AlGa4N5 (space group P-4m2) by r²SCAN => volume of the unit cell 672.6 Å³, number of formula units Z 6
HgPbSSe (space group Cm) by PBEsol => unit-cell volume (16 atoms) 403.6 Å³, volume per atom 25.22 Å³
B19 AuTi by r²SCAN => unit cell volume 67.43 Å³, number of formula units Z 2
Al2CuSbO6 (space group P-1) by r2SCAN+rVV10 => conventional cell volume 809.6 Å³, number of formula units Z 8
Ba2Pt6GaAs (space group R-3m) by PBEsol => cell volume (hexagonal axes, Z = 3) 642.9 Å³, volume per atom 21.43 Å³
SrMgPd2 (space group R-3m) by BLYP => cell volume (hexagonal axes, 12 atoms) 296.3 Å³
Hf3TeSe5 (space group P31m) by r2SCAN+rVV10 => unit cell volume 238.0 Å³, number of formula units Z 1
SrAuIn2Ge (space group I4mm) by rev-vdW-DF2 => unit cell volume (Z = 2) 249.1 Å³
W3MoTeSe7 (space group Pm) by PBE+D3(BJ) => unit cell volume 251.7 Å³, number of atoms in the cell 12
GaMoB (space group Cmcm) by r²SCAN => unit cell volume 139.2 Å³, number of formula units Z 4, volume per atom 11.60 Å³
GeSi2O6 (space group C2) by SevenNet-0+D3(BJ) (machine-learned potential) => volume of the conventional unit cell 233.4 Å³, number of atoms in the cell 18
Al8Cu2PtNiEu4 (space group Cm) by r²SCAN => cell volume V 644.9 Å³, number of formula units Z 2